Task: estimate the MACE-MPA-0 (machine-learned potential) result for Ta₃AlCN₃ (space group Pmm2).
Answer: unit cell volume (Z = 1) 84.58 Å³

Task: estimate the r2SCAN+U result for Sr₁₆V₈O₃₁ (space group P1).
Answer: conventional cell volume 747.5 Å³, number of formula units Z 1 and volume per atom 13.59 Å³